First-principles data

formula	symmetry	theory	ε2 at 3 eV excluding the intraband (Drude) term	ε2 at 5 eV excluding the intraband (Drude) term
YNi6Zn6	Immm	r2SCAN	12	5.7